[r²SCAN] Cs2BrCl5 [P21/m], (001) surface: surface energy = 0.11 J/m2
[r²SCAN] hexagonal Hf₃N(101̄0) surface [P6₃22]: surface energy = 2.31 J/m2